Computed values

compound & space group & functional & result \\
\hline
manganese & Im-3m, no. 229 & LDA & conventional cell volume (2 atoms) 20.25 Å³ \\
Si2GeC & P-4m2, no. 115 & PBEsol & cell volume (4 atoms) 60.00 Å³; volume per atom 15.00 Å³ \\
Ca2SeTe & P-6m2 & optB88-vdW & volume of the unit cell 117.4 Å³; number of formula units Z 1 \\
Mg8S7Se & P3m1, no. 156 & PET-OMat-S (machine-learned potential) & unit cell volume 376.8 Å³; number of atoms in the cell 16 \\
In2GeSe4 & C2/c, no. 15 & optB86b-vdW & unit cell volume (Z = 4) 700.3 Å³; volume per atom 25.01 Å³ \\
ZrCs4Se4 & P-42_1c, no. 114 & PBE & volume of the conventional unit cell 813.1 Å³; number of atoms in the cell 18 \\
D022 Ni3W & - & optPBE-vdW & conventional cell volume 96.36 Å³; number of atoms in the cell 8; volume per atom 12.05 Å³ \\
AlCu6Si & Pmm2, no. 25 & r2SCAN & volume of the conventional unit cell 94.56 Å³; number of atoms in the cell 8 \\
FeAcLiH6 & P3m1, no. 156 & HSE06 & cell volume (Z = 1) 88.68 Å³ \\
LuAg2 & I4/mmm & MACE-MPA-0 (a learned potential that was trained on PBE), at its own relaxed structure and not DFT's & unit cell volume 123.1 Å³; number of atoms in the cell 6 \\
Zn3CdSe2Te2 & R3m, no. 160 & Stillinger-Weber (force field) & conventional cell volume (hexagonal axes) 640.0 Å³; number of formula units Z 3 \\
NbTiN2 & P-6m2, no. 187 & PBEsol & cell volume 40.39 Å³; number of formula units Z 1; volume per atom 10.10 Å³ \\
Ga2InScO6 & R3, no. 146 & SevenNet-0 (machine-learned potential) & unit-cell volume (hexagonal axes, 30 atoms) 338.2 Å³ \\
BeAgLiGeS4 & Pc, no. 7 & HSE06 & conventional cell volume (Z = 4) 617.0 Å³ \\
SnSi3 & R3m & TPSS & unit cell volume (hexagonal axes) 285.6 Å³; number of formula units Z 3 \\
Sc33GeN31 & P4mm & r2SCAN & unit cell volume (65 atoms) 766.3 Å³ \\